Compound	Symmetry	Functional	Calculated E_g^dir [eV]	Calculated band-gap energy (incl. SOC) [eV]	Calculated direct gap E_g,dir with spin-orbit coupling included [eV]	experiment
Te	P63mc, #186	hybrid DFT (HSE06)	0.37	0.19	0.21	Te (P3121): band gap 0.34 eV (300 K), band gap 0.33 eV (0 K)